With MACE-MPA-0 (machine-learned potential), we obtain for Hf2CO in P4/mmm a wavenumber of the lowest-lying optical phonon at the Brillouin zone centre (negative if imaginary) of 116.8 cm⁻¹.

Calculations on Cd4SSeTe2 in P3m1 with MACE-MPA-0 (machine-learned potential) yield a wavenumber of the lowest-lying optical phonon at the Brillouin zone centre (negative if imaginary) of 23.25 cm⁻¹.